Within r2SCAN shifted to the HSE06 gap, barium chlorophosphate in No. 176 is found to have a direct optical absorption onset E_onset at 1 μm⁻¹ of 7.23 eV, a calculated absorption onset energy minus bandgap of 0.38 eV, a direct optical absorption onset E_onset at 10 μm⁻¹ of 7.49 eV, an optical absorption coefficient for vertical transitions at a wavelength of 589 nm of 0.00 per μm and an ideal PCE at 0.5 μm absorber thickness (direct transitions only) of 0.0 %.
B2MgMn2O6 in No. 148 was studied in r2SCAN+U shifted to the HSE06 gap, where its direct optical absorption onset E_onset at 1 μm⁻¹ equals 5.74 eV, its calculated absorption onset energy minus bandgap equals 0.84 eV, its direct optical absorption onset E_onset at 10 μm⁻¹ equals 5.85 eV, its optical absorption coefficient for vertical transitions at a wavelength of 589 nm equals 0.00 per μm and its ideal PCE at 0.5 μm absorber thickness (direct transitions only) equals 0.0 %.
Within r2SCAN+rVV10 shifted to the HSE06 gap, Cs4RbH5 in R-3m is found to have a direct optical absorption onset E_onset at 1 μm⁻¹ of 3.29 eV, a calculated absorption onset energy minus bandgap of 0.01 eV, a direct optical absorption onset E_onset at 10 μm⁻¹ of 3.97 eV, an optical absorption coefficient for vertical transitions at a wavelength of 589 nm of 0.00 per μm and an ideal PCE at 0.5 μm absorber thickness (direct transitions only) of 2.3 %.
Within r2SCAN+U shifted to the HSE06 gap, CoF8Fe2 in No. 121 is found to have a direct optical absorption onset E_onset at 1 μm⁻¹ of 3.46 eV, a calculated absorption onset energy minus bandgap of 0.11 eV, a direct optical absorption onset E_onset at 10 μm⁻¹ of 4.66 eV, an optical absorption coefficient for vertical transitions at a wavelength of 589 nm of 0.00 per μm and an ideal PCE at 0.5 μm absorber thickness (direct transitions only) of 0.8 %.
Within r2SCAN shifted to the HSE06 gap, AuCsK2O2 in No. 62 is found to have a direct optical absorption onset E_onset at 1 μm⁻¹ of 3.53 eV, a calculated absorption onset energy minus bandgap of 0.10 eV, a direct optical absorption onset E_onset at 10 μm⁻¹ of 3.72 eV, an optical absorption coefficient for vertical transitions at a wavelength of 589 nm of 0.00 per μm and an ideal PCE at 0.5 μm absorber thickness (direct transitions only) of 1.2 %.
Within r2SCAN+rVV10 shifted to the HSE06 gap, AgBr5Na4 in No. 166 is found to have a direct optical absorption onset E_onset at 1 μm⁻¹ of 5.07 eV, a calculated absorption onset energy minus bandgap of 1.04 eV, a direct optical absorption onset E_onset at 10 μm⁻¹ of 5.42 eV, an optical absorption coefficient for vertical transitions at a wavelength of 589 nm of 0.00 per μm and an ideal PCE at 0.5 μm absorber thickness (direct transitions only) of 0.0 %.
barium metatantalate in No. 51 was studied in r2SCAN shifted to the HSE06 gap, where its direct optical absorption onset E_onset at 1 μm⁻¹ equals 4.67 eV, its calculated absorption onset energy minus bandgap equals 0.61 eV, its direct optical absorption onset E_onset at 10 μm⁻¹ equals 4.95 eV, its optical absorption coefficient for vertical transitions at a wavelength of 589 nm equals 0.00 per μm and its ideal PCE at 0.5 μm absorber thickness (direct transitions only) equals 0.0 %.
tetragonal perovskite BTO was studied in r2SCAN shifted to the HSE06 gap, where its direct optical absorption onset E_onset at 1 μm⁻¹ equals 3.77 eV, its calculated absorption onset energy minus bandgap equals 0.46 eV, its direct optical absorption onset E_onset at 10 μm⁻¹ equals 4.12 eV, its optical absorption coefficient for vertical transitions at a wavelength of 589 nm equals 0.00 per μm and its ideal PCE at 0.5 μm absorber thickness (direct transitions only) equals 0.3 %.
Within r2SCAN shifted to the HSE06 gap, barium calcium niobate in No. 164 is found to have a direct optical absorption onset E_onset at 1 μm⁻¹ of 4.61 eV, a calculated absorption onset energy minus bandgap of 0.31 eV, a direct optical absorption onset E_onset at 10 μm⁻¹ of 4.91 eV, an optical absorption coefficient for vertical transitions at a wavelength of 589 nm of 0.00 per μm and an ideal PCE at 0.5 μm absorber thickness (direct transitions only) of 0.0 %.
gallium albite (GaNaO8Si3) was studied in r2SCAN shifted to the HSE06 gap, where its direct optical absorption onset E_onset at 1 μm⁻¹ equals 7.13 eV, its calculated absorption onset energy minus bandgap equals 0.65 eV, its direct optical absorption onset E_onset at 10 μm⁻¹ equals 7.99 eV, its optical absorption coefficient for vertical transitions at a wavelength of 589 nm equals 0.00 per μm and its ideal PCE at 0.5 μm absorber thickness (direct transitions only) equals 0.0 %.
Cs2LiWF6 in Pmmn was studied in r2SCAN+U shifted to the HSE06 gap, where its direct optical absorption onset E_onset at 1 μm⁻¹ equals 5.48 eV, its calculated absorption onset energy minus bandgap equals 1.76 eV, its direct optical absorption onset E_onset at 10 μm⁻¹ equals 8.34 eV, its optical absorption coefficient for vertical transitions at a wavelength of 589 nm equals 0.00 per μm and its ideal PCE at 0.5 μm absorber thickness (direct transitions only) equals 0.0 %.
ordered Sn0.25Ge0.75Br2 in No. 166 was studied in r2SCAN+rVV10 shifted to the HSE06 gap, where its direct optical absorption onset E_onset at 1 μm⁻¹ equals 3.07 eV, its calculated absorption onset energy minus bandgap equals 0.43 eV, its direct optical absorption onset E_onset at 10 μm⁻¹ equals 3.78 eV, its optical absorption coefficient for vertical transitions at a wavelength of 589 nm equals 0.00 per μm and its ideal PCE at 0.5 μm absorber thickness (direct transitions only) equals 4.5 %.